First-principles data

r²SCAN+rVV10 gives La4RhPTe2 (P2/m) an energy above hull of 64 meV/atom, a cohesive energy of 5.46 eV/atom, a states at Fermi level of 0.81 per eV per atom, an unenhanced Sommerfeld coefficient of 15.20 mJ/(mol K²), a density of 6.44 g/cm³ and a formation energy with spin-orbit coupling of -1.547 eV/atom.

r²SCAN+rVV10 gives MgSiS3 (P21/m) a vibrational entropy (50 K) of 9.5 J/(mol K), a vibrational entropy (100 K) of 34.0 J/(mol K), a vibrational entropy (200 K) of 83.5 J/(mol K), a vibrational entropy (298 K) of 122.5 J/(mol K), a vibrational entropy (600 K) of 202.0 J/(mol K) and a vibrational entropy (1000 K) of 264.0 J/(mol K).

PBEsol+DMFT gives tetragonal TiHfAs (I4/mmm) an electronic heat capacity coefficient γ of 3.873 mJ/(mol K²).

PET-MAD, harmonic, on a structure that the potential relaxed and DFT didn't predicts that orthorhombic MgCa2O3 (Pmn21) has a ratio of the lowest phonon gap's upper edge to its lower (1 if there is no gap) by a learned potential of 1, a zero-point energy by a learned potential of 60.1 meV per atom and a vibrational entropy at 298 K by a learned potential of 112.8 J/(mol K).

PBEsol+DMFT predicts that orthorhombic Ir5Mo (Cmmm) has an electronic heat capacity coefficient γ of 10.920 mJ/(mol K²).

r²SCAN predicts that AuSn with 5/10 of the Au sublattice occupied by Pd and 2/10 of the Sn sublattice by Al has a volume change on forming from the elements of -0.908 %, a heat of formation of -0.406 eV/atom and an energy above competing phases of 0.049 eV/atom.

r²SCAN gives orthorhombic GaPd3Ba4 (Pmm2) an energy above hull of 44 meV/atom, a cohesive energy of 3.45 eV/atom, a states at Fermi level of 0.58 per eV per atom, an unenhanced Sommerfeld coefficient of 10.88 mJ/(mol K²) and a density of 6.03 g/cm³.

r²SCAN, harmonic gives orthorhombic WTi3N6 (Cmc21) a ratio of the lowest phonon gap's upper edge to its lower (1 if there is no gap) by r2SCAN of 1.01, a zero-point energy by r2SCAN of 78.0 meV per atom and a vibrational entropy at 298 K by r2SCAN of 164 J/(mol K).

PBEsol+DMFT predicts that monoclinic VP4 (C2/c) has an electronic heat capacity coefficient γ of 8.850 mJ/(mol K²).

PBEsol+DMFT gives cubic Mo2Ta (Fd-3m) (keeping the TaV2 lattice) an electronic heat capacity coefficient γ of 9.768 mJ/(mol K²).

r²SCAN gives monoclinic IrFe2 (C2/m) an energy above hull of 62 meV/atom, a cohesive energy of 5.60 eV/atom, a states at Fermi level of 0.50 per eV per atom, an unenhanced Sommerfeld coefficient of 3.54 mJ/(mol K²), a density of 12.93 g/cm³ and a formation energy with spin-orbit coupling of -0.114 eV/atom.

r²SCAN gives tetragonal IrRh3Y2P4 (P-4m2) an energy above hull of 74 meV/atom, a cohesive energy of 5.68 eV/atom, a states at Fermi level of 0.38 per eV per atom, an unenhanced Sommerfeld coefficient of 9.0 mJ/(mol K²), a density of 8.39 g/cm³ and a formation energy with spin-orbit coupling of -1.153 eV/atom.

r²SCAN gives orthorhombic Co6TaHf5 (Immm) an energy above hull of 19 meV/atom, a cohesive energy of 6.04 eV/atom, a states at Fermi level of 0.51 per eV per atom, an unenhanced Sommerfeld coefficient of 14.4 mJ/(mol K²), a density of 12.63 g/cm³ and a formation energy with spin-orbit coupling of -0.369 eV/atom.

r²SCAN gives tetragonal Ru3Zr2Hf (P4/mmm) an energy above hull of 1 meV/atom, a cohesive energy of 6.87 eV/atom, a states at Fermi level of 0.22 per eV per atom, an unenhanced Sommerfeld coefficient of 3.18 mJ/(mol K²), a density of 10.71 g/cm³ and a formation energy with spin-orbit coupling of -0.769 eV/atom.

r²SCAN predicts that monoclinic PdAgF3 (P21/m) has an isochoric heat capacity (50 K) of 36.5 J/(mol K), an isochoric heat capacity (100 K) of 66.5 J/(mol K), an isochoric heat capacity (200 K) of 96.0 J/(mol K), an isochoric heat capacity (298 K) of 109.0 J/(mol K), an isochoric heat capacity (600 K) of 120.0 J/(mol K) and an isochoric heat capacity (1000 K) of 123.0 J/(mol K).

r²SCAN predicts that monoclinic Ga11ZnCo4 (P2/m) has an energy above hull of 0.0 meV/atom, a cohesive energy of 3.42 eV/atom, a states at Fermi level of 0.35 per eV per atom, an unenhanced Sommerfeld coefficient of 13.3 mJ/(mol K²) and a density of 7.28 g/cm³.